DFT results

Within r2SCAN-L, WInO4 [P21/c] (-1.2% uniaxial strain along [100]) is found to have a density of states within about 0.4 eV of the Fermi level of 0.412 states/eV per atom. Sr2CrWO6 [P21/c] was studied in r2SCAN+U, where its quadrupole coupling size (Cr) equals 11.7 MHz, its highest NQR line (Cr) equals 6.03 MHz, its field gradient Vzz (W) equals 14.6 ×10²¹ V/m² and its field gradient's asymmetry (W) equals 0.09. Within r2SCAN+rVV10, CuHgTe2 [I-42d] is found to have a shear modulus of 10 GPa and a Young's modulus of 28 GPa. ZrVB2 [Amm2] was studied in DFT-r2SCAN, where its mean Bader charge (Zr) equals 1.46 e, its mean Bader charge (V) equals 0.85 e and its mean Bader charge (B) equals -1.16 e.